According to r2SCAN, amorphous Co75P13Fe12 (remark: a learned potential made the glass; some cells are partly ordered; this method failed its lab check) has a vibrational thermal conductivity at 300 K of 0.98 W/m·K.